First-principles data

Ga$_{3}$CoSc$_{3}$Ge$_{2}$ [P-62m, #189], -0.75% uniaxial strain along [1-100]
functional: r2SCAN
average DOS within approximately ±0.2 eV of the Fermi level: 0.282 states/eV per atom
E$_{strain}$: 0.493 meV atom⁻¹
uniaxial tensile stress (negative in compression): -1.257 GPa

Al$_{2}$PtNi [P4/mmm, #123], +3% shear strain between [100] and [001]
functional: HSE06
average DOS within approximately ±0.2 eV of the Fermi level: 0.271 states/eV per atom
average Fermi velocity: 9.846 10⁵ m/s
E$_{strain}$: 3.884 meV atom⁻¹
tangential stress: 3.209 GPa

ordered W$_{0.5}$Mo$_{0.5}$ [Cmm2, #35], +3% biaxial strain in the (001) plane, other dimensions held
functional: r2SCAN
average DOS within approximately ±0.2 eV of the Fermi level: 0.508 states/eV per atom
E$_{strain}$: 54.57 meV atom⁻¹
average in-plane normal stress (+ tensile, − compressive): 17.48 GPa

Ta3Cr [P4/mmm], (110) surface, 6.7 Å film
functional: HISS+SOC
average DOS within approximately ±0.2 eV of the Fermi level: 0.818 states/eV per atom

ZnMgSSe [P4/mmm, #123]
functional: HSE06
average DOS within approximately ±0.2 eV of the Fermi level: 0.049 states/eV per atom

AgNb$_{2}$Ta$_{3}$ [P4/mmm, #123]
functional: r2SCAN
average DOS within approximately ±0.2 eV of the Fermi level: 0.912 states/eV per atom
intraband plasma frequency ω$_{p}$ (isotropic average): 5.272 eV
basal-plane Drude plasma energy ħω_p: 5.845 eV
c-axis Drude plasma frequency: 3.880 eV
orientation-averaged ρλ product: 8.872 10⁻¹⁶ Ω m²
ρλ figure of merit for basal-plane transport: 7.281 10⁻¹⁶ Ω m²

cobalt monoboride [I4$_{1}$/amd, #141]
functional: TPSS
average DOS within approximately ±0.2 eV of the Fermi level: 0.680 states/eV per atom
total-energy difference E − E_Cmcm: 21.42 meV atom⁻¹

MgAu$_{3}$ [I4/mmm, #139]
functional: PBEsol
average DOS within approximately ±0.2 eV of the Fermi level: 0.299 states/eV per atom
average Fermi velocity: 11.19 10⁵ m/s
G$_{H}$: 34.71 GPa
E$_{Hill}$: 95.91 GPa
elastic stiffness coefficient c$_{11}$: 163.7 GPa
elastic stiffness coefficient c$_{12}$: 113.3 GPa

AlB2-type zirconium boride, -2.4% uniaxial strain along [1-100]
functional: AM05
average DOS within approximately ±0.2 eV of the Fermi level: 0.095 states/eV per atom

SmIr3B [Pm-3m]
functional: WC
average DOS within approximately ±0.2 eV of the Fermi level: 1.779 states/eV per atom
spin polarization P close to the Fermi level: 71.14 %
largest atomic spin magnetic moment: 5.226 Bohr magnetons

ZnSnS$_{2}$, atomically thin sheet, two layers, turned 180°, S over S
functional: rVV10
average DOS within approximately ±0.2 eV of the Fermi level: 0.313 states/eV per atom
interlayer binding energy of the bilayer: 0.429 J m-2

GaFeSc$_{4}$, (010) slab, about 12 Å thick (on the ordered crystal's own axes), with Ti for the outermost Sc
functional: MS-PBEl
average DOS within approximately ±0.2 eV of the Fermi level: 0.966 states/eV per atom

Ga$_{2}$CoNb [P4/mmm, #123]
functional: r2SCAN
average DOS within approximately ±0.2 eV of the Fermi level: 0.375 states/eV per atom
average Fermi velocity: 5.321 10⁵ m/s
spin polarization P close to the Fermi level: -2.29 %
largest atomic spin magnetic moment: 0.823 Bohr magnetons

ZrNi5Ag2 [I4/mmm]
functional: PBEsol
average DOS within approximately ±0.2 eV of the Fermi level: 0.594 states/eV per atom

InPt$_{2}$Sc [P4/mmm, #123]
functional: MS-PBEl
average DOS within approximately ±0.2 eV of the Fermi level: 0.401 states/eV per atom

NiLa$_{2}$ [C2/m, #12], (110) surface plane, 10.5 Å film
functional: HSE06
average DOS within approximately ±0.2 eV of the Fermi level: 0.942 states/eV per atom